Computed values

We ran r2SCAN meta-GGA on Pr6Si4S17 (P-1) and found that its average Pr Bader charge is 2.03 e, its average Si Bader charge is 2.71 e and its average S Bader charge is -1.35 e.